Within r²SCAN+rVV10, C11H17NO6 (P21) is found to have an energy above hull (E_hull) of 203 meV per atom, an atomization energy per atom of 4.59 eV per atom and a density ρ of 1.47 g cm⁻³.